Q: What does r²SCAN, for the best-conducting or the mean polarisation give for Heusler Co$_2$ZrSn (remark: above a zero of ε1 at 0.65 eV that is too damped to count)?
A: The lowest plasmon energy (best-conducting or mean polarization) is 17.36 eV.

Q: What does r²SCAN, for the best-conducting or the mean polarisation give for monoclinic V$_5$C$_2$ (C2/m, no. 12) (remark: above a zero of ε1 at 0.11 eV that is too damped to count)?
A: The lowest plasmon energy (best-conducting or mean polarization) is 22.27 eV.

Task: estimate the r²SCAN+rVV10, for the best-conducting or the mean polarisation result for tetragonal MnFeAl (P4/nmm, no. 129) (remark: above a zero of ε1 at 3.21 eV that is too damped to count).
Answer: lowest plasmon energy (best-conducting or mean polarization) 16.79 eV